First-principles data

monoclinic TiNi2Pt8 [C2/m] by DFT (r2SCAN) -> magnitude of C_Q(Ni) 17.3 MHz, Ni NQR frequency ν_NQR (highest line) 9.00 MHz